Computed values

Q: What does r²SCAN give for La2CoIr3Ge4 [P-4m2]?
A: The cell volume V is 185.1 Å³ and the number of formula units Z is 1.

Q: What does r²SCAN give for Mg<sub>3</sub>As<sub>2</sub> [P4<sub>2</sub>/nmc, tetragonal]?
A: The cell volume (Z = 2) is 238.6 Å³.

Q: What does r²SCAN+rVV10 give for CdHg<sub>3</sub>S<sub>4</sub> [I-42m, tetragonal]?
A: The volume of the unit cell is 407.2 Å³ and the number of formula units Z is 2.

Task: estimate the HSE06 result for Tl3BiSe4 [I4/mmm].
Answer: unit cell volume 453.9 Å³ and number of formula units Z 2

Task: estimate the r²SCAN result for Th3Sb4 [I-43d].
Answer: cell volume (Z = 4) 847.8 Å³

Q: What does r²SCAN give for CuBi<sub>2</sub>Sr<sub>2</sub>O<sub>6</sub> (Bi2201) [I4/mmm, tetragonal]?
A: The cell volume (22 atoms) is 337.5 Å³.

Q: What does r²SCAN give for ZnCuPd [P4mm, tetragonal]?
A: The unit cell volume (Z = 2) is 78.84 Å³.

Task: estimate the r²SCAN result for Co<sub>3</sub>WTi<sub>4</sub> [P4/mmm, tetragonal].
Answer: cell volume V 109.4 Å³ and number of formula units Z 1